Computed values

| Formula | Symmetry | Theory | Result |
|---|---|---|---|
| Ge2S3Se | Pm | r2SCAN+rVV10 | unit-cell volume (6 atoms) 123.9 Å³ |
| Ti6IrBi | Pm-3, cubic | HISS | unit-cell volume 133.4 Å³; number of atoms in the cell 8 |
| Ag8Ga | I4/mmm, tetragonal | r2SCAN+rVV10 | unit-cell volume 302.2 Å³; number of atoms in the cell 18; volume per atom 16.79 Å³ |
| Ge2Pb3C3Sn2 | R3m | LDA | unit-cell volume (hexagonal axes, 30 atoms) 631.6 Å³ |
| Ga3AlP2As2 | Amm2, orthorhombic | LAK | unit-cell volume 357.3 Å³; number of formula units Z 2; volume per atom 22.33 Å³ |
| PbLaZnNbO6 | R3, rhombohedral | MACE-MPA-0 (machine-learned potential) | unit-cell volume (hexagonal axes) 411.9 Å³; number of formula units Z 3; volume per atom 13.73 Å³ |
| Bi24V2O41 | P222, orthorhombic | r2SCAN | unit-cell volume (Z = 1) 1088 Å³; volume per atom 16.24 Å³ |
| SbTe | Fm-3m, cubic | revTPSS | unit-cell volume (Z = 4) 245.6 Å³ |
| Y4AgZn | P4/mmm | r2SCAN+D3(BJ)-ATM | unit-cell volume 159.6 Å³; number of atoms in the cell 6 |
| AgCuAsO4 | I-4, tetragonal | r2SCAN+D3(BJ) | unit-cell volume (14 atoms) 184.6 Å³ |
| NaBiSe2 | C2/c, monoclinic | r2SCAN | unit-cell volume 437.1 Å³; number of atoms in the cell 16 |
| TiMoB4 | P6/mmm, hexagonal | r2SCAN | unit-cell volume 51.48 Å³; number of formula units Z 1; volume per atom 8.580 Å³ |
| Pd8CuAl2 | C2/m, monoclinic | r2SCAN | unit-cell volume (Z = 2) 316.6 Å³ |
| tetragonal perovskite SrHfO3 | - | LDA | unit-cell volume 262.9 Å³; number of atoms in the cell 20 |
| NbO(AsO4) | C2, monoclinic | r2SCAN+D4 | unit-cell volume 174.7 Å³; number of formula units Z 2 |
| Ga6ThTe8 | P-3m1, trigonal | r2SCAN+D4 | unit-cell volume (Z = 1) 475.8 Å³ |
| Cu6AlGe | Pmm2 | r2SCAN | unit-cell volume 97.68 Å³; number of formula units Z 1 |
| HfZrO4 | I41/a | SevenNet-0 (machine-learned potential) | unit-cell volume 276.6 Å³; number of atoms in the cell 24 |
| ZnFe2GeN4 | I212121 | r2SCAN | unit-cell volume (Z = 8) 714.9 Å³; volume per atom 11.17 Å³ |
| T2-MgAl2C2 | - | r2SCAN | unit-cell volume 56.75 Å³; number of formula units Z 1 |
| GdNi3 | R-3m, rhombohedral | r2SCAN | unit-cell volume (hexagonal axes) 513.4 Å³; number of formula units Z 9 |
| Pt2S3Se | P21/m | HSE06+D3 | unit-cell volume 232.2 Å³; number of formula units Z 2 |
| Ba4SrCdN2Bi2 | Cmmm | SevenNet-0 (machine-learned potential) | unit-cell volume (Z = 2) 637.8 Å³ |
| NaLi2Nb3O6 | Cm, monoclinic | PET-OMAD-S (machine-learned potential) | unit-cell volume (Z = 2) 242.6 Å³ |
| In2AuAg | Fm-3m | r2SCAN | unit-cell volume (Z = 4) 330.8 Å³ |
| InGa3Sb4Se4 | Cm | r2SCAN+D3(BJ) | unit-cell volume 727.9 Å³; number of formula units Z 2 |
| La5InSe4 | I4/m | r2SCAN+rVV10 | unit-cell volume 592.2 Å³; number of atoms in the cell 20 |
| Cs2Al4O7 | P-1 | r2SCAN | unit-cell volume (Z = 2) 412.9 Å³ |
| Ca2Pd2Ge | Fdd2 | r2SCAN | unit-cell volume (40 atoms) 857.2 Å³; volume per atom 21.43 Å³ |
| β-GaS | P63/mmc | HSE06+D3(BJ) | unit-cell volume (8 atoms) 166.3 Å³ |
| Ga3AlN4 | P3m1, trigonal | PET-MAD-S 1.6 (machine-learned potential) | unit-cell volume 178.2 Å³; number of formula units Z 2 |
| zinc-blende BP | F-43m | LDA | unit-cell volume (8 atoms) 90.22 Å³; volume per atom 11.28 Å³ |